DFT results

At the revPBE+D3 level, tongbaite (C$_2$Cr$_3$) shows a unit cell volume of 169.4 Å³ and a number of formula units Z of 4.
According to r²SCAN-L, BeCd$_3$Se$_3$Te in R3m has a unit cell volume (hexagonal axes, 24 atoms) of 651.6 Å³.
According to rVV10, Hf$_3$S$_2$SeTe$_3$ in Cm has a unit cell volume of 505.6 Å³ and a number of formula units Z of 2.
According to r²SCAN+rVV10, Cl$_7$RbSb$_2$ in P$\bar{1}$ has a unit-cell volume of 592.2 Å³ and a number of formula units Z of 2.
According to r²SCAN+U, perovskite F$_3$KV has a unit-cell volume (Z = 1) of 70.80 Å³.
According to r²SCAN+rVV10+SOC, OTi$_2$Zr in Cmmm has a volume of the unit cell (8 atoms) of 117.5 Å³.
At the HSE06 level, Cd$_2$Cs$_2$OSe$_2$ in C2/m shows a cell volume V (14 atoms) of 420.7 Å³.
At the PBEsol level, Bi$_5$InMg$_2$ in I4/mmm shows a unit cell volume of 448.5 Å³ and a number of formula units Z of 2.
According to rev-vdW-DF2, PbSb$_2$Te$_4$ in R$\bar{3}$m has a unit cell volume (hexagonal axes, 21 atoms) of 697.5 Å³ and a volume per atom of 33.21 Å³.
At the PBE level, low quartz (O$_2$Si) shows a volume of the unit cell (Z = 3) of 120.6 Å³.
At the PBEsol level, chalcopyrite AgAlS$_2$ shows a conventional cell volume (Z = 4) of 331.8 Å³.
According to r²SCAN, H$_2$N$_6$Zr$_7$ in R$\bar{3}$m has a unit cell volume (hexagonal axes, 45 atoms) of 515.7 Å³.
At the r²SCAN level, GdTe$_2$Tl in R$\bar{3}$m shows a cell volume (hexagonal axes) of 426.2 Å³ and a number of atoms in the cell of 12.
At the r²SCAN level, Cs$_2$FGaH$_4$ in P4/mmm shows a volume of the conventional unit cell of 163.1 Å³ and a number of formula units Z of 1.
At the r²SCANh level, ordered Mg$_{0.125}$Zn$_{1.875}$TaN$_3$ in P1 shows a volume of the unit cell of 604.3 Å³ and a number of atoms in the cell of 48.
At the r²SCAN+rVV10 level, In$_4$MgTe$_4$ in R$\bar{3}$m shows a unit cell volume (hexagonal axes, 27 atoms) of 868.9 Å³.
At the r²SCAN level, O$_6$SeY$_2$ in I$\bar{4}$2m shows a conventional cell volume (Z = 2) of 243.0 Å³.
According to r²SCAN, AgTa2F11 in Ibam has a volume of the conventional unit cell (56 atoms) of 853.4 Å³.
According to r²SCAN+U, Cl$_6$CrInRb$_2$ in Fm$\bar{3}$m has a volume of the conventional unit cell (40 atoms) of 1164 Å³ and a volume per atom of 29.10 Å³.
According to PBEsol, BaGaInO$_5$Sr in Cm has a unit cell volume of 543.2 Å³ and a number of formula units Z of 4.
According to PET-OMAD-S (machine-learned potential), Nb3Mo5 in P-4m2 has a conventional cell volume (8 atoms) of 128.2 Å³ and a volume per atom of 16.03 Å³.
According to HISS, C$_2$SiSnY$_6$ in Fm$\bar{3}$m has a cell volume of 902.2 Å³ and a number of formula units Z of 4.
According to r²SCAN, EuRu2Si2 in I4/mmm has a conventional cell volume (10 atoms) of 173.9 Å³ and a volume per atom of 17.39 Å³.
At the PBEsol level, AlS$_2$Se$_2$W in Cmmm shows a unit-cell volume (Z = 2) of 241.2 Å³.
According to rSCAN, LiGa3 in Pm-3m has a volume of the conventional unit cell of 63.99 Å³ and a number of formula units Z of 1.
According to PBEsol, RbRuS$_2$ in C2/c has a cell volume of 400.1 Å³, a number of formula units Z of 4 and a volume per atom of 25.00 Å³.
According to r²SCAN+rVV10, BaCu$_2$O$_{10}$PtSr$_2$Y$_2$ in Cm has a unit cell volume of 489.6 Å³, a number of atoms in the cell of 36 and a volume per atom of 13.60 Å³.
According to MS-B86bl, HgSSi in Pmn2$_1$ (remark: doubtful: it relaxed to a cell whose proportions differ from the given one's by over 8%) has a cell volume V (6 atoms) of 146.4 Å³.
According to PBE, Ge$_2$HfNbSi$_2$ in C2 has a conventional cell volume (12 atoms) of 195.2 Å³.
According to r²SCAN, ZrAs in Fm-3m has a unit-cell volume of 162.6 Å³ and a number of atoms in the cell of 8.
According to PBEsol, Cu$_6$Pt in R$\bar{3}$ has a unit cell volume (hexagonal axes, Z = 3) of 250.7 Å³ and a volume per atom of 11.94 Å³.
According to r²SCAN+U, K$_2$O$_{15}$Si$_6$U in C2/c has a unit cell volume (Z = 4) of 1363 Å³ and a volume per atom of 14.20 Å³.